Computed values

Formula; Space group; Case; Functional; Remark; E_f [eV]
HfTaAl4; F-43m; neutral Al vacancy, 24-atom cell, from the pure elements; r²SCAN-L; -; 0.46
tetragonal Sr₂CaBN₃; P4/mmm; neutral Sr vacancy defect (VSr), μ_Sr at the Sr-rich limit; r2SCAN meta-GGA; -; 3.28
hexagonal Mn-Au-Cu compound MnAuCu₆; P-6m2; neutral Cu vacancy defect (VCu) (site 1 of 2), 24-atom supercell, elemental reference states; WC; "not the ground state; doubtful: it includes the strain energy of another functional's geometry"; 1.29
monoclinic Ba₂P₇I; P2₁/m; neutral Ba vacancy defect (VBa) (next to 1 I and 10 P), 40-atom supercell, elemental reference states; PET-OMat-S (machine-learned potential); -; 3.88
orthorhombic lutetium copper oxide LuCuO₃; Pnma; neutral O vacancy defect (VO), Wyckoff position 8d at (0.15, 0.55, 0.7), in the O-rich limit; r2SCAN meta-GGA; -; 1.57
cubic barium yttrium palladium oxide Ba₂YPdO₆; Fm-3m; neutral Ba self-interstitial (Baᵢ), 40-atom supercell, elemental reference states; HSE06 hybrid DFT; doubtful: it includes the strain energy of another functional's geometry; 0.71
claudetite (As₂O₃); P2₁/c; neutral As vacancy defect (VAs), in the arsenic-rich limit, 4e position at fractional coordinates 0.16, 0.15, 0.15; r²SCAN+rVV10; -; 4.19
rhombohedral magnesium telluride MgTe; R-3m; neutral F in an interstitial position (Fᵢ), magnesium-rich, 28 atoms/cell; rVV10; -; -3.22